Computed values

Crystal & Symmetry & Method & K/G & Longitudinal sound velocity v$_{L}$ [km s⁻¹] & Transverse acoustic velocity [km s⁻¹] & Mean sound speed [km s⁻¹] & Characteristic Debye temperature Θ [K] & Minimum lattice contribution to the thermal conductivity [W m⁻¹ K⁻¹] \\
\hline
C34H42Cl2N2 & P-1 & r2SCAN+rVV10 & 2.05 & 3.77 & 2.05 & 2.29 & 334 & 1.1 \\